Computed values

[r2SCAN + spin-orbit coupling] Al2SiTe (space group I-42d) (remark: The undoped crystal's own electrons and holes change the coefficient by 10 μV/K or more up to 10¹⁸ per cm³ at 900 K, and the second set's often at heavier doping and lower temperature too. Those values hang on the gap, and on giving electrons and holes the same relaxation time. r2SCAN usually makes a gap too narrow. HSE06 gives these bands a gap of 1.45 eV): σ_aa/τ at zero doping and T = 600 K = 9.2e-05 ×10¹⁸ per Ω m s, σ_aa/τ at zero doping and T = 900 K = 0.0084 ×10¹⁸ per Ω m s, undoped electrical conductivity over relaxation time along the c axis at 600 K = 5.5e-05 ×10¹⁸ per Ω m s, undoped electrical conductivity over relaxation time along the c axis at 900 K = 0.0050 ×10¹⁸ per Ω m s
[r2SCAN + spin-orbit coupling] CaMgSn (space group Pnma) (remark: The undoped crystal's own electrons and holes change the coefficient by 10 μV/K or more up to 10²⁰ per cm³ at 300 K, up to 10²⁰ at 600 K and up to 10²⁰ at 900 K, and the second set's often at heavier doping and lower temperature too. Those values, of which some even have their sign reversed, hang on the overlap, and on giving electrons and holes the same relaxation time. r2SCAN can close a real gap. HSE06 gives these bands no gap): undoped electrical conductivity over relaxation time along the c axis at 300 K = 7.6 ×10¹⁸ per Ω m s, undoped electrical conductivity over relaxation time along the c axis at 600 K = 11 ×10¹⁸ per Ω m s, undoped electrical conductivity over relaxation time along the c axis at 900 K = 15 ×10¹⁸ per Ω m s
[r2SCAN + spin-orbit coupling] Cd₂Ba₂As₃ (space group C2/m) (remark: The undoped crystal's own electrons and holes change the coefficient by 10 μV/K or more up to 10¹⁹ per cm³ at 600 K and up to 10¹⁹ at 900 K, and the second set's often at heavier doping and lower temperature too. Those values, of which some even have their sign reversed, hang on the gap, and on giving electrons and holes the same relaxation time. r2SCAN usually makes a gap too narrow. HSE06 gives these bands a gap of 0.65 eV): relaxation-time-normalized electrical conductivity of the undoped crystal along its most conductive axis at 300 K = 0.0051 ×10¹⁸ per Ω m s, relaxation-time-normalized electrical conductivity of the undoped crystal along its most conductive axis at 600 K = 0.36 ×10¹⁸ per Ω m s, relaxation-time-normalized electrical conductivity of the undoped crystal along its most conductive axis at 900 K = 1.7 ×10¹⁸ per Ω m s, undoped electrical conductivity normalised by relaxation time τ (second principal axis, 300 K) = 0.0033 ×10¹⁸ per Ω m s, undoped electrical conductivity normalised by relaxation time τ (second principal axis, 600 K) = 0.22 ×10¹⁸ per Ω m s, undoped electrical conductivity normalised by relaxation time τ (second principal axis, 900 K) = 1.0 ×10¹⁸ per Ω m s
[HSE06 + spin-orbit coupling] barium diselenide (BaSe₂) (space group C2/c): σ/τ (undoped, 900 K) = 0.0020 ×10¹⁸ per Ω m s